Computed values

| compound | symmetry | functional | nearest-neighbour Fe–F distance [angstrom] | nearest-neighbour K–F distance [angstrom] | nearest-neighbour Ba–F distance [angstrom] |
|---|---|---|---|---|---|
| KBaFeF6 | P312, #149 | r²SCAN+U | 1.95 | 2.55 | 2.62 |